DFT results

## LaY2Co2B2O3 in I4/mmm, -0.5% biaxial strain in the (001) plane
r2SCAN results
lattice parameter a: 3.507 Å
lattice parameter c: 20.41 Å
calculated density: 6.672 g cm⁻³
mean distance to the closest neighbouring atom: 2.076 Å
d_min(Y–first shell): 2.522 Å
longest Y–neighbour distance in the first coordination sphere: 2.858 Å

## OF₂ in I4₁/amd, no. 141, at 0.5 GPa
HSE06+D3 results
calculated smallest valence-to-conduction band gap at the same k-point: 6.028 eV

## La₂MgPd in P4/mmm, no. 123
r2SCAN results
wavelength of the reflectance dip: 540 nm
reflectivity at the bottom of the spectral dip: 49 %

## K₂LiIF₆ in P-1, no. 2
r2SCAN results
dNN(Li–F): 1.79 Å
dNN(I–F): 2.03 Å
dNN(K–F): 2.56 Å

## ZnO, copper dopant on a zinc site paired with a gallium dopant on a zinc site
HSE06 results
pairing energy for Cu(Zn)[0] + Ga(Zn)[+] → (Cu(Zn)–Ga(Zn))[+] (positive means attraction): 0.08 eV
pairing energy for Cu(Zn)[0] + Ga(Zn)[+] + e⁻ → (Cu(Zn)–Ga(Zn))[0] (positive means attraction): 0.33 eV

## GaZr₆N₄ in Cmcm, no. 63
r2SCAN results
g(EF): 0.43 per eV per atom

## β-ZnMoO₄, +1.5% uniaxial strain along [001]
PBEsol results
lowest zone-center optical phonon frequency (negative if imaginary): 88.96 cm-1

## AgZn₂Al₃ in Cmc2₁, no. 36
r2SCAN results
shear modulus of elasticity: 41.4 GPa
Young's modulus (Y): 107 GPa
Poisson's ratio: 0.29
calculated density: 5.23 g cm⁻³
bulk modulus: 82.6 GPa
AU: 0.45

## Cd₄Pb₂Se₅Te in P3m1, no. 156, at 0.5 GPa
mBEEF results
volume: 33 Å3/atom

## TiMoSi in P4/nmm, no. 129
HSE06 results
formation energy: -0.5 eV per atom

## Bi₂CoFeO₆ in P4mm, no. 99
HSE06 results
calculated bandgap energy: 2.6 eV

## delafossite PrCuO₂
r2SCAN results
effective hole mass parallel to the ab plane: 4.1 m_0
hole effective mass along the c axis: 1.1 m_0

## ML GaTe in contact with Al (100)
r²SCAN+rVV10 with HSE06 band edges results
remark: this method failed a lab check: a barrier's change between two contacts, against spectra
electron barrier height: 0.776 eV
hole barrier height: 1.347 eV

## Ti₆Ga₃Al in P2₁/m, no. 11
r2SCAN results
volume: 16 Å3/atom

## Ag₂MgSnTe₄ in I-42m, no. 121, at 300 K
r²SCAN+rVV10 results
median phonon MFP for thermal transport: 26 nm
κ-weighted median phonon speed: 1.3 km s⁻¹
median τ of heat-carrying phonons: 15 ps

## CaAg7Al5 in Imm2
r2SCAN results
EFG tensor eigenvalue Vzz for Ca: 0.49 ×10²¹ V/m²
EFG asymmetry (Ca): 0.02
abs(CQ) for Ca: 0.479 MHz
max. NQR freq. (Ca): 0.103 MHz

## Dy₂OS₂ in Pnma, no. 62
HSE06 results
remark: 4f levels left out
calculated Eg^dir: 3.14 eV
calculated E_gap with SO coupling: 3.12 eV

## pyrochlore In₂Ru₂O₇, (110) surface
r2SCAN results
E_surf: 1.5 J/m²

## Ag2SiF8 in C2/m
r²SCAN shifted to the HSE06 gap results
refractive index extrapolated to infinite wavelength: 1.75
optical dielectric constant: 3.05
refractive index at 589 nm: 1.90
long-wavelength birefringence: 0.306
589 nm birefringence: 0.454
threshold energy for direct absorption of 1 per micrometer: 2.70 eV

## K2TaSbO6 in Fm-3m
r2SCAN results
volume: 13 Å3/atom

## Y₂Al₃Si₂ in C2/m, no. 12
r2SCAN results
bulk modulus K: 92 GPa

## Y6C2ON2 in C2/m
r2SCAN results
small-sphere absorption in water over the 400–700 nm range: 16 μm²/μm³
small-sphere absorption in water over the 700–1350 nm range: 6.9 μm²/μm³

## ZrTiSe₄Br₄ in C2, no. 5
MACE-MPA-0+D3(BJ) (machine-learned potential) results
remark: without LO-TO splitting
highest phonon wavenumber at q = 0 (without LO–TO splitting): 293 cm-1

## HfNi₆Zn in P-6m2, no. 187
r2SCAN results
net spin moment: 0.1 μB/atom